Simulation summary

triclinic C2H5KN3O3PS2 (space group P-1) by r2SCAN+rVV10 → bulk modulus K 16 GPa